Simulation summary

Task: estimate the r2SCAN+rVV10 result for a Ba2PbO4(112) (I4/mmm)/InSe(0001) (P6_3/mmc) junction.
Answer: work per unit area to separate the interface into two free surfaces 0.278 J/m2, shortest film–substrate distance 3.05 Å and interface dipole -0.227 eV